Computed values

formula; space group; method; result
NaAg2SbS4; I-42m, No. 121; r2SCAN+rVV10; "ab-plane hole mass 1.2 m_0; m*_h,∥c 0.71 m_0"
Sr2PaNpO8; P2/m; r²SCAN; "m_h* normal to the bc plane 1.7 m_0; hole effective mass along b 5.8 m_0; m*_h,∥c 6.1 m_0"
CsSrSmCl6; P-31c, No. 163; r2SCAN+rVV10; "ab-plane hole mass 16 m_0; m*_h,∥c 6.6 m_0"
GeSb4S7; P21/m; r2SCAN+rVV10; "hole effective mass along b 0.95 m_0; hole effective mass along the a axis 1.1 m_0; hole effective mass perpendicular to the ab plane 6.0 m_0"
K2Ni(SeO4)2·6H2O; P21/c; r2SCAN+U; "hole effective mass along the a axis 3.3 m_0; hole effective mass perpendicular to the ab plane 40 m_0"
SrBi2O(BO3)2; P63/m, No. 176; r2SCAN+rVV10; "ab-plane hole mass 1.4 m_0; m*_h,∥c 1.4 m_0"
Ag4BrCl2F; Pmn21, No. 31; r2SCAN+rVV10; "m*_h,∥c 0.45 m_0; hole effective mass along b 2.3 m_0; hole effective mass along the a axis 6.9 m_0"
TbDyO2(CN2); P3m1, No. 156; r²SCAN; "ab-plane hole mass 2.8 m_0; m*_h,∥c 3.2 m_0"
TiSb3(PO4)6; R3, No. 146; r2SCAN+U; "ab-plane hole mass 5.6 m_0; m*_h,∥c 13 m_0"
Fr2CdS2; Ibam, No. 72; r2SCAN+rVV10; "m*_h,∥c 2.7 m_0; hole effective mass along the a axis 2.9 m_0; hole effective mass along b 8.1 m_0"
C2H14F4O5SZr; P-1, No. 2; r2SCAN+rVV10; "hole effective mass along b 11 m_0; hole effective mass at 6° from the normal to the ab plane 36 m_0"
Na2CoGeO4; Pc, No. 7; r2SCAN+U; "effective hole mass along a direction tilted 4° from the c axis 7.5 m_0; hole effective mass along b 11 m_0; m* of holes at 4° from the normal to (100) 29 m_0"